Compound & Space group & System & Functional & Remark & Result \\
\hline
Au3Y3Sb4 & I-43d, cubic & interstitial Y (Y_i), under the most favorable growth conditions for the defect & r²SCAN with HSE06 band edges & - & charge-state +3 formation energy (E_F at the VB maximum) 3.01 eV; charge-state +2 formation energy (E_F at the VB maximum) 3.75 eV; charge-state +1 formation energy (E_F at the VB maximum) 4.55 eV; charge-state 0 formation energy (E_F at the VB maximum) 5.46 eV \\
Si70N30 glass (2.268 g/cc) & - & - & r²SCAN+rVV10 & a learned potential made the glass; this method failed its lab check; its conductivities tend to be low & thermal conductivity at 600 K from Allen-Feldman theory 0.819 W/m-K \\
C16H18Cu3N2O18P4 & P-1, triclinic & - & r²SCAN+rVV10 & - & bulk modulus B 29 GPa \\
Ga4PtNiSc2 & Amm2, orthorhombic & - & DFT (r2SCAN) & - & free-carrier plasma energy without interband screening 4.07 eV; lowest bare plasma energy over all polarisations 3.24 eV; lowest plasmon energy 14.75 eV; solar-weighted absorptance of an optically thick sample 45 %; T_lum (film thickness 10 nm) 24 %; width of the energy range where the principal components of Re ε differ in sign 0.00 eV \\
F-43m aluminum phosphide (110) on a Pmn21 AgCd2GaS4 (100) substrate & - & - & r²SCAN+rVV10 with HSE06 band edges & - & barrier height for holes going from the film to the substrate 0.07 eV; barrier height for electrons going from the substrate to the film 0.11 eV \\
AsTe & P-1, triclinic & - & r²SCAN+rVV10 & - & mean atomic volume 31.2 Å³ per atom \\
Rb2GdInO4 & P-3m1 & - & DFT (r2SCAN) & - & Gd NQCC (absolute value) 426 MHz; highest Gd NQR frequency 213 MHz; electric field gradient V_zz at In 8.26 ×10²¹ V/m²; quadrupole asymmetry parameter for indium 0.00; In NQCC (absolute value) 154 MHz; highest In NQR frequency 25.7 MHz \\
CsBrF2 & R-3m, rhombohedral & - & DFT (r2SCAN) & - & average Bader volume of Cs 37.8 Å3; average Bader volume of Br 36.8 Å3; average Bader volume of F 16.5 Å3 \\
Mo4GdRb5O16 & P2/m, monoclinic & - & Boltzmann equation in r²SCAN+U & without scattering by spins & ratio of κ_ph along the most conductive direction to that along the least conductive (300 K, Boltzmann equation, r²SCAN+U) 1.09; smallest principal value of the lattice thermal conductivity tensor at 300 K from the Boltzmann transport equation with r²SCAN+U 0.65 W/m-K; orientation-averaged phonon thermal conductivity at T = 300 K from r²SCAN+U Boltzmann transport calculations 0.69 W/m-K; average lattice thermal conductivity at 300 K for a grain size of 20 nm (r2SCAN+U) 0.601 W/m-K \\
Al2SSe2 & I41md & - & HSE06+BSE & - & power reflection coefficient at 589 nm 16.39 %; real part of the complex refractive index at 589 nm 2.360 \\
RhMnHf2 & Fm-3m, cubic & - & DFT (r2SCAN) & - & small-sphere absorption in water over the 400–700 nm range 12 μm²/μm³; small-sphere absorption in water over the 700–1350 nm range 4.4 μm²/μm³ \\
glassy Ni40Pd40P20 & - & - & DFT (r2SCAN) & a learned potential made the glass; this method failed its lab check & κ_tot(300 K) 6.55 W/m-K; k_e (T = 300 K) 5.89 W/m-K; lattice thermal conductivity κ_L at 300 K 0.66 W/m-K \\
chalcopyrite zinc tin phosphide & - & (001) in-plane biaxial strain of -1% & hybrid DFT (HSE06) & - & energy at which optical absorption first reaches 10 per micrometre 2.681 eV; power reflection coefficient at 589 nm 29.39 %; real part of the complex refractive index at 589 nm 3.364; optical constant k at λ = 589 nm 0.109; real part of the complex refractive index at 193 nm 1.975; optical constant k at λ = 193 nm 2.779 \\
Ba2AsSe3Br & Pnma, orthorhombic & antisite Se on the Br sublattice (SeBr), under the most favorable growth conditions for the defect & r²SCAN+rVV10 with HSE06 band edges & further charges may be stable & charge-state +1 formation energy (E_F at the VB maximum) 1.61 eV; charge-state 0 formation energy (E_F at the VB maximum) 0.62 eV; charge-state -1 formation energy (E_F at the VB maximum) 1.10 eV \\
GaPt5Ti & P4/mmm, tetragonal & (100)-oriented surface, outermost layer Pt3Ga, subsurface TiPt2 & DFT (r2SCAN) & - & work function 5.12 eV \\
Mo6YbS8 & R-3, rhombohedral & (01-12)-oriented surface, outermost layer S, subsurface half a plane of S and Mo & DFT (r2SCAN) & - & sphere-integrated magnetic moment of the topmost ytterbium atoms 0.29 μB \\
copper(II) hexafluorozirconate & C2/m, monoclinic & - & r²SCAN shifted to the HSE06 gap & - & direct absorption edge (α = 1 μm⁻¹) 4.82 eV; computed absorption edge offset above E_g 0.04 eV; direct absorption edge (α = 10 μm⁻¹) 6.62 eV; α_direct at λ = 589 nm 0.00 per μm; η_max of an ideal 0.5 μm thick solar cell (direct transitions only) 0.0 % \\
InGaAl4N3P3 & Cm & - & DFT (PBEsol) & - & lowest Γ-point phonon frequency excluding acoustic modes (imaginary reported as negative) 87.11 cm^-1 \\
In3BP3As & Amm2, orthorhombic & - & revTPSS & doubtful: it includes the strain energy of another functional's geometry & E_f 0.05 eV per atom \\
In4SbAs3 & P-43m & at 600 K & r²SCAN+rVV10 & - & ω at 50% κ_ph accumulation 30 cm^-1; ω at 90% κ_ph accumulation 82 cm^-1 \\
NiMg4O5 & C2/m, monoclinic & - & GW (G0W0@r²SCAN) & - & computed minimum vertical gap between the valence and conduction bands 5.82 eV; bandgap calculated with spin–orbit coupling (SOC) 5.76 eV; abs(E_VBM↑ − E_VBM↓) 0.18 eV; abs(E_CBM↑ − E_CBM↓) 0.00 eV; Z(VBM) 0.70; quasiparticle weight at the conduction band minimum 0.70 \\
MnAg4Ge2S7 & Cc, monoclinic & - & r²SCAN shifted to the HSE06 gap & - & computed absorption edge offset above E_g 0.09 eV; direct absorption edge (α = 10 μm⁻¹) 2.87 eV; α_direct at λ = 589 nm 0.00 per μm; η_max of an ideal 0.5 μm thick solar cell (direct transitions only) 17.0 % \\
ordered PbSn2S1.5Se1.5 & P2/m, monoclinic & - & DFT (PBEsol) & - & bulk modulus B 57 GPa \\
Ga4ZnSb4Te & R3m, rhombohedral & - & DFT (r2SCAN) & - & ε_∞ (r2SCAN) 13.60 \\
Zn2Ir2La & P4/mmm, tetragonal & - & DFT (r2SCAN) & - & average La Bader charge 1.65 e; average Ir Bader charge -1.13 e; average Zn Bader charge 0.30 e \\
C10H8CdClN3S & P-1, triclinic & - & r²SCAN+rVV10 & - & effective mass of conduction electrons along a direction inclined 16° to the reciprocal lattice vector a* 2.0 mₑ; electron mass parallel to the b-axis 2.6 mₑ \\
Ag3GeO4 & P-43n, cubic & - & DFT (r2SCAN) & - & E_f -0.76 eV per atom \\
TiSc5C4 & C2/m, monoclinic & - & DFT (r2SCAN) & - & average Ti Bader charge 1.80 e; average C Bader charge -2.15 e \\
L12 Pt3Sn & Pm-3m & +0.5% biaxial strain in the (111) plane & vdW-DF-C09 & - & lowest Γ-point phonon frequency excluding acoustic modes (imaginary reported as negative) 90.38 cm^-1 \\
Hf2ON2 & P2/c, monoclinic & - & hybrid DFT (HSE06) & - & computed minimum vertical gap between the valence and conduction bands 3.23 eV; bandgap calculated with spin–orbit coupling (SOC) 3.20 eV; computed direct band gap with SOC 3.24 eV \\
ordered In0.5Ga1.5Al2N3P & Cm, monoclinic & - & hybrid DFT (HSE06) & doubtful: it includes the strain energy of another functional's geometry & ΔH_mix relative to Ga2Al2N3P (Cmm2) and In2Al2N3P (Cmm2) 15.91 meV/atom \\
bismuth oxide & P62, hexagonal & - & DD-r²SCANH with spin-orbit coupling & - & excess of the smallest direct bandgap over the fundamental bandgap at the DD-r2SCANH level 0.08 eV \\